Within r²SCAN, NaBiSe2 (R-3m) (temperature: 300, doping: 20) is found to have a complexity factor Nv*K* at an electron doping level of 10²⁰ cm⁻³ and T = 300 K of 1.3, an n-type PF_best/PF_worst at room temperature and the optimal doping for the best axis of 12.3, a complexity factor (p-type, 10²⁰ carriers/cm³, 300 K) of 12.7 and a p-type power factor anisotropy at room temperature (best-axis peak over worst-axis value at the same doping) of 2.1.